First-principles data

rhombohedral BSe (space group No. 166), T/K = 600 by r2SCAN+rVV10 => median free path (heat carriers) 68 nm, median speed (heat carriers) 3.1 km/s, median lifetime (heat carriers) 18 ps
orthorhombic MnO(OH) (space group No. 62), T/K = 600 by r2SCAN+U => median free path (heat carriers) 17 nm, median speed (heat carriers) 3.8 km/s, median lifetime (heat carriers) 4.0 ps
VBSe3 (space group R-3), at 300 K by r2SCAN+rVV10 => median free path (heat carriers) 39 nm, median speed (heat carriers) 2.6 km/s, median lifetime (heat carriers) 12 ps
orthorhombic CaMg₂WN₄ (space group No. 31), T/K = 600 by r²SCAN => median free path (heat carriers) 46 nm, median speed (heat carriers) 3.2 km/s, median lifetime (heat carriers) 12 ps
Pd3(AsO4)2 (space group P-1), at 300 K by r²SCAN => median free path (heat carriers) 73 nm, median speed (heat carriers) 2.6 km/s, median lifetime (heat carriers) 22 ps
orthorhombic ZnScInS₄ (space group No. 74), T/K = 600 by r²SCAN => median free path (heat carriers) 59 nm, median speed (heat carriers) 2.8 km/s, median lifetime (heat carriers) 17 ps
trigonal Rb₆O₂Se (space group No. 157), T/K = 300 by r2SCAN+rVV10 => median free path (heat carriers) 15 nm, median speed (heat carriers) 1.4 km/s, median lifetime (heat carriers) 8.4 ps
Sr5Sb3F (space group I4/mcm), at 300 K by r2SCAN+rVV10 => median free path (heat carriers) 8.7 nm, median speed (heat carriers) 1.7 km/s, median lifetime (heat carriers) 5.1 ps
monoclinic CsVF₄ (space group No. 13), T/K = 300 by r2SCAN+U => median free path (heat carriers) 1.8 nm, median speed (heat carriers) 2.0 km/s, median lifetime (heat carriers) 0.79 ps
monoclinic LiCo₂O₄ (space group No. 10), T/K = 600 by r2SCAN+U => median free path (heat carriers) 6.0 nm, median speed (heat carriers) 4.8 km/s, median lifetime (heat carriers) 1.3 ps
A15 Nb₃Rh, T/K = 300 by r²SCAN => median free path (heat carriers) 60 nm, median speed (heat carriers) 2.4 km/s, median lifetime (heat carriers) 28 ps
monoclinic CoS (space group No. 12), T/K = 300 by r2SCAN+rVV10 => median free path (heat carriers) 30 nm, median speed (heat carriers) 2.7 km/s, median lifetime (heat carriers) 9.2 ps
ScNbPd2Sn2 (space group Pmn21), at 300 K by r²SCAN => median free path (heat carriers) 93 nm, median speed (heat carriers) 2.5 km/s, median lifetime (heat carriers) 30 ps
SrRu3O9 (space group P21/m), at 600 K by r²SCAN => median free path (heat carriers) 13 nm, median speed (heat carriers) 3.2 km/s, median lifetime (heat carriers) 3.3 ps
orthorhombic BiCu₂O₂(PO₄) (space group No. 62), T/K = 600 by r²SCAN => median free path (heat carriers) 3.3 nm, median speed (heat carriers) 2.0 km/s, median lifetime (heat carriers) 2.3 ps
hexagonal MoN (space group No. 194), T/K = 600 by r²SCAN => median free path (heat carriers) 13 nm, median speed (heat carriers) 3.4 km/s, median lifetime (heat carriers) 4.0 ps
rhombohedral CoSnO₃ (space group No. 148), T/K = 300 by r2SCAN+U => median free path (heat carriers) 86 nm, median speed (heat carriers) 3.3 km/s, median lifetime (heat carriers) 19 ps
trigonal SrRuSbO₆ (space group No. 149), T/K = 600 by r²SCAN => median free path (heat carriers) 14 nm, median speed (heat carriers) 2.7 km/s, median lifetime (heat carriers) 5.4 ps
monoclinic LaEr₃S₆ (space group No. 11), T/K = 600 by r²SCAN => median free path (heat carriers) 19 nm, median speed (heat carriers) 2.2 km/s, median lifetime (heat carriers) 8.7 ps
monoclinic Ca₂NiPtO₆ (space group No. 14), T/K = 300 by r2SCAN+U => median free path (heat carriers) 24 nm, median speed (heat carriers) 2.9 km/s, median lifetime (heat carriers) 7.1 ps
tetragonal ordered AlSb₀.₅P₀.₅ (space group No. 115), T/K = 300 by r2SCAN+rVV10 => median free path (heat carriers) 270 nm, median speed (heat carriers) 2.8 km/s, median lifetime (heat carriers) 99 ps
tetragonal BaSrMn₂O₅ (space group No. 123), T/K = 300 by r2SCAN+U => median free path (heat carriers) 48 nm, median speed (heat carriers) 3.3 km/s, median lifetime (heat carriers) 14 ps
trigonal AlGeSe₃ (space group No. 162), T/K = 300 by r2SCAN+rVV10 => median free path (heat carriers) 75 nm, median speed (heat carriers) 2.8 km/s, median lifetime (heat carriers) 19 ps
hexagonal SnSeS (space group No. 186), T/K = 300 by r2SCAN+rVV10 => median free path (heat carriers) 46 nm, median speed (heat carriers) 2.6 km/s, median lifetime (heat carriers) 14 ps